Simulation summary

| Crystal | Symmetry | System | Functional | Result |
|---|---|---|---|---|
| orthorhombic Fe2 Zn1 Zr2 | Immm, no. 71 | - | DFT (r2SCAN) | volume 16.5 Å³ per atom |
| orthorhombic Hf2 Sb1 Sc1 | Cmcm, no. 63 | (010) face | DFT (r2SCAN) | surface energy 0.93 J/m² |
| monoclinic C₇H₅I₂O₂Re | C2/m, no. 12 | - | r2SCAN+rVV10 | mean Bader basin volume (Re) 15.1 Å³; mean Bader basin volume (H) 6.2 Å³; mean Bader basin volume (C) 10.3 Å³; mean Bader basin volume (O) 20.7 Å³; mean Bader basin volume (I) 47.2 Å³ |
| orthorhombic Fe1 Ir1 Ru1 V1 | Pmmm, no. 47 | - | DFT (r2SCAN) | absorption of a small sphere in water (400 to 700 nm) 6.8 μm²/μm³; absorption of a small sphere in water (700 to 1350 nm) 2.7 μm²/μm³ |
| orthorhombic Al4 O9 Sb2 | Pbam, no. 55 | - | DFT (r2SCAN) | electrons per atom (filled shells, Al 3p) 0.7; band centre from the valence band top (filled shells, Al 3p) -4.24 eV; electrons per atom (filled shells, Sb 5s) 1.5; band centre from the valence band top (filled shells, Sb 5s) -5.91 eV; electrons per atom (filled shells, Sb 5p) 1.5; band centre from the valence band top (filled shells, Sb 5p) -3.67 eV |
| tetragonal Ba1 Sb2 Sn2 | I4/mmm, no. 139 | - | r2SCAN+rVV10 | electrons per atom (filled shells, Sb 5s) 1.7; band centre from the Fermi level (filled shells, Sb 5s) -9.17 eV; electrons per atom (filled shells, Sb 5p) 3.7; band centre from the Fermi level (filled shells, Sb 5p) -2.55 eV |
| monoclinic C₁₄H₂₆N₂O₈ | C2, no. 5 | - | r2SCAN+rVV10 | mean electron effective mass 9.20 electron masses |
| RhTe₂–BiOI monolayer interface | - | - | r2SCAN+rVV10 | unrelaxed work of separation 0.239 J/m²; spacing 3.604 Å; work function of the contact 5.193 eV; change of vacuum level on adding the sheet -0.225 eV |